Computed values

[DFT (PBEsol)] Pb₂SnTeO₄Br₂ [#38]: volume of the unit cell = 392.1 Å³, number of formula units Z = 2, volume per atom = 19.61 Å³
[r2SCAN meta-GGA] AlLiO₂ [#33]: volume of the unit cell (Z = 4) = 160.8 Å³, volume per atom = 10.05 Å³
[r²SCAN+rVV10] HgBa₂Br₆ [#157]: volume of the unit cell = 304.1 Å³, number of formula units Z = 1, volume per atom = 33.79 Å³
[DFT (PBEsol)] Al₂Ag₂STeSe₂ [#5]: volume of the unit cell = 391.2 Å³, number of formula units Z = 2
[DFT (PBEsol)] SnTeSe [#8]: volume of the unit cell (Z = 8) = 692.8 Å³, volume per atom = 28.87 Å³
[PET-OMAD-S (machine-learned potential)] chalcopyrite MgGeAs₂: volume of the unit cell = 394.3 Å³, number of formula units Z = 4
[r2SCAN meta-GGA] AuTi₄AsO₂ [#187]: volume of the unit cell = 106.5 Å³, number of atoms in the cell = 8
[r2SCAN meta-GGA] TiLi₂SiO₅ [#2]: volume of the unit cell (18 atoms) = 192.2 Å³, volume per atom = 10.68 Å³
[PET-OMat-S (machine-learned potential)] Mg₂STe [#156]: volume of the unit cell = 113.3 Å³, number of formula units Z = 1
[r²SCANh] SnGeS₂ [#26]: volume of the unit cell = 189.3 Å³, number of formula units Z = 2
[GFN1-xTB (tight binding)] PtMo₃S₇Te [#6] (remark: doubtful: it relaxed to a cell whose proportions differ from the given one's by over 8%): volume of the unit cell = 225.2 Å³, number of formula units Z = 1
[DFT (PBE)] CSi₃ [#5]: volume of the unit cell (Z = 4) = 241.4 Å³
[SOGGA] AlAgRu₃Mo₃ [#25]: volume of the unit cell = 116.2 Å³, number of formula units Z = 1
[r2SCAN meta-GGA] Zn2GeO4 [R-3]: volume of the unit cell (hexagonal axes) = 1673 Å³, number of atoms in the cell = 126
[PET-OMat-S (machine-learned potential)] AlGa₄As₅ [#82]: volume of the unit cell = 475.2 Å³, number of formula units Z = 2
[MACE-MPA-0 (machine-learned potential)] Pb₂Rb₃CsSb₄ [#38]: volume of the unit cell (20 atoms) = 916.3 Å³
[DFT (PBEsol)] Pb₅SeTe₄ [#166]: volume of the unit cell (hexagonal axes) = 970.5 Å³, number of formula units Z = 3
[r2SCAN meta-GGA] RbV12S4 [Cmmm]: volume of the unit cell = 552.5 Å³, number of atoms in the cell = 34
[r2SCAN meta-GGA] Al₆Hf₇ [#166]: volume of the unit cell (hexagonal axes) = 736.7 Å³, number of atoms in the cell = 39, volume per atom = 18.89 Å³
[r²SCAN+rVV10] AgTcSc₂ [#123]: volume of the unit cell (4 atoms) = 72.48 Å³
[r²SCAN+rVV10] Al₃PS₃ [#7]: volume of the unit cell = 297.4 Å³, number of formula units Z = 2
[PET-OMat-S (machine-learned potential)] Co₃O₄ [#227]: volume of the unit cell = 539.1 Å³, number of formula units Z = 8, volume per atom = 9.626 Å³
[r²SCAN+D4] Si4HBr [P2/m]: volume of the unit cell = 262.7 Å³, number of atoms in the cell = 12
[MACE-MPA-0 (machine-learned potential)] CaNi2Cu4 [I4/mmm]: volume of the unit cell (Z = 2) = 195.0 Å³
[PBE+D3(BJ)] SnMgO₂ [#99]: volume of the unit cell (Z = 1) = 68.37 Å³
[rMS-RPBEl] Ca₄As₂HBr [#166]: volume of the unit cell (hexagonal axes) = 655.1 Å³, number of formula units Z = 3
[r²SCAN+rVV10] PbO₂H₂ [#43]: volume of the unit cell (40 atoms) = 501.2 Å³
[PBE+D2] LiBr [#194]: volume of the unit cell (Z = 2) = 78.55 Å³
[MS0] Ag₃PtSc₄ [#123]: volume of the unit cell = 154.4 Å³, number of atoms in the cell = 8
[r²SCAN+rVV10] Sn₂CdO₂BrCl [#8]: volume of the unit cell = 304.6 Å³, number of formula units Z = 2, volume per atom = 21.76 Å³
[SevenNet-0 (machine-learned potential)] Al₄PAs₃ [#38]: volume of the unit cell = 364.6 Å³, number of formula units Z = 2, volume per atom = 22.79 Å³
[r2SCAN meta-GGA] β-cristobalite-type GeO₂ [#122]: volume of the unit cell = 192.9 Å³, number of formula units Z = 4, volume per atom = 16.07 Å³